DFT results

| Crystal | Symmetry | Case | Theory | Surface IP [eV] |
|---|---|---|---|---|
| La3 Nb1 O7 | C222_1 | (011) face, top layer O, then O and O, from the bulk band edges | r2SCAN | 6.00 |
| Bi1 O2 | C2/c | (110) face | r2SCAN+rVV10 | 5.13 |
| In1 Mg1 Te3 Y1 | Cmcm | (011) face, top layer Mg, then Te, from the bulk band edges | r2SCAN+rVV10 | 4.67 |
| ordered BaZr0.125Ti0.875O3 | I4mm | (110) face, top layer a half-occupied layer of O, then Ba4ZrTi3O4, from the bulk band edges | HSE06 | 6.97 |
| YCrSeO6 | P-31c | (0001) surface, ending in half a plane of CrSe over 3 O, from the bulk band edges | HSE06 | 6.13 |
| Ag1 P2 | P2_1/c | (100) face, top layer Ag, then P, from the bulk band edges | r2SCAN | 3.85 |
| o-MgB12C2 | - | (010) face, top layer a half-occupied layer of Mg, then BC, from the bulk band edges | HSE06 | 5.62 |
| Cr1 F7 Pb2 | P2_1/c | (011) face, top layer F, then F, F, Cr, F, Pb and F, from the bulk band edges | r2SCAN+U | 7.27 |
| B3 Be8 Li3 O16 Zn2 | Pc | (010) face | r2SCAN | 6.20 |
| O12 S3 Y2 | R-3c | (0001) face, top layer Y, then 3 O, from the bulk band edges | HSE06 | 8.39 |
| TiVO4 | P21/m | (010) surface, 9.2 Å film | HISS | 7.68 |
| Au2 Ba1 O4 | I4_1/a | (001) face, top layer a half-occupied layer of Au, then 2 O, from the bulk band edges | r2SCAN | 5.59 |